At the r2SCAN meta-GGA level, YMg2GaGe2 (Pmc2_1) shows a cell volume V (12 atoms) of 244.0 Å³ and a volume per atom of 20.33 Å³. At the PET-OMAD-S (machine-learned potential) level, BaPb3 (R-3m) shows a cell volume V (hexagonal axes) of 1175 Å³ and a number of formula units Z of 9. According to GGA-PBEsol, Sc2InYN4 (R-3m) has a cell volume V (hexagonal axes, Z = 3) of 295.3 Å³. According to PET-MAD-S 1.6 (machine-learned potential), Sr7Ca3 (P-1) has a cell volume V of 524.8 Å³, a number of formula units Z of 1 and a volume per atom of 52.48 Å³. At the PET-MAD-S 1.6 (machine-learned potential) level, ordered In0.75Ga0.25As0.5Sb0.5 (Cm) shows a cell volume V (16 atoms) of 481.0 Å³. At the GGA-PBEsol level, UTi2 (Fd-3m) shows a cell volume V of 425.2 Å³ and a number of atoms in the cell of 24. At the r2SCAN meta-GGA level, HfCu2Zn (P63/mmc) shows a cell volume V (Z = 2) of 118.1 Å³. At the MACE-MPA-0 (machine-learned potential) level, Cs2Na2TiTe4 (C222) shows a cell volume V (18 atoms) of 785.5 Å³. At the PET-OMat-S (machine-learned potential) level, RuPtPd4Si6 (I-42m) shows a cell volume V of 386.3 Å³ and a number of formula units Z of 2. According to PET-MAD-S 1.6 (machine-learned potential), AgCdAlTe3 (Cm) has a cell volume V of 386.2 Å³ and a number of atoms in the cell of 12. At the PBE+U level, Co3PO7 (R3m) shows a cell volume V (hexagonal axes, 33 atoms) of 375.2 Å³. At the Stillinger-Weber (force field) level, ordered Cd0.75Zn0.25Te (I-42m) shows a cell volume V (16 atoms) of 520.1 Å³ and a volume per atom of 32.51 Å³. According to r2SCAN meta-GGA, PrRh2P2 (P4/nmm) has a cell volume V (Z = 2) of 166.7 Å³. At the r²SCAN+rVV10 level, Ca3YSe3I (Pm-3m) shows a cell volume V (Z = 1) of 208.1 Å³ and a volume per atom of 26.01 Å³. According to PET-OMat-S (machine-learned potential), SrVP2 (Cmce) has a cell volume V (32 atoms) of 752.3 Å³. According to r2SCAN meta-GGA, Pu5Pt3 (P6_3/mcm) has a cell volume V (16 atoms) of 387.8 Å³. At the r2SCAN meta-GGA level, WMo2Ni (P4/mmm) shows a cell volume V (Z = 1) of 57.65 Å³. At the r²SCAN+D3(BJ) level, Ca2Rh2SiGeN2 (P2_1/m) shows a cell volume V of 253.4 Å³, a number of formula units Z of 2 and a volume per atom of 15.83 Å³. According to r²SCAN+D4, Rb2CaZn2Se4 (C2/m) has a cell volume V of 499.9 Å³, a number of atoms in the cell of 18 and a volume per atom of 27.77 Å³. According to PET-MAD-S 1.6 (machine-learned potential), InGa3B3As7 (R3m) has a cell volume V (hexagonal axes) of 814.3 Å³ and a number of atoms in the cell of 42. At the PET-OMat-S (machine-learned potential) level, Li4SeS (P4/mmm) shows a cell volume V of 100.1 Å³, a number of formula units Z of 1 and a volume per atom of 16.68 Å³. According to GGA-PBEsol, Zr2GeSiO8 (C2/m) has a cell volume V of 256.5 Å³, a number of formula units Z of 2 and a volume per atom of 10.69 Å³. At the LDA+U level, double perovskite Ba2CdWO6 (Fm-3m) shows a cell volume V of 562.9 Å³ and a number of formula units Z of 4. According to HSE06 hybrid DFT, YCu2ScTe4 (P2/m) has a cell volume V (Z = 1) of 226.3 Å³. According to GGA-PBEsol, NbCo (Pm-3m) has a cell volume V (2 atoms) of 27.95 Å³. At the PW91 level, NbRu (P4/mmm) shows a cell volume V (Z = 1) of 32.29 Å³ and a volume per atom of 16.14 Å³. At the WC level, WC-type ZrS shows a cell volume V of 34.90 Å³, a number of formula units Z of 1 and a volume per atom of 17.45 Å³. At the r²SCAN+rVV10 level, SnSe3 (P21/m) shows a cell volume V of 218.0 Å³ and a number of atoms in the cell of 8. At the PET-OMat-S (machine-learned potential) level, In3N2P (P3m1) shows a cell volume V (12 atoms) of 230.4 Å³. At the r2SCAN meta-GGA level, HgSn2ZnS4 (C2/m) shows a cell volume V of 365.1 Å³ and a number of formula units Z of 2. At the DFT-LDA level, In4ISe2S (Cm) shows a cell volume V of 438.9 Å³ and a number of formula units Z of 2. According to r²SCAN+rVV10, C38H30N2O2 (P-1) has a cell volume V (Z = 1) of 676.1 Å³.